First-principles data

Within DFT-r2SCAN, Sc₃As₂S in Immm is found to have a formation energy from the elements of -1.80 eV/atom.